First-principles data

We ran rev-vdW-DF2 on F2I2PdPt2RhSe4 (#6) and found that its computed band gap is 0.00 eV. We ran r2SCAN meta-GGA on Ru3Ta (#44) and found that its computed band gap is 0.00 eV.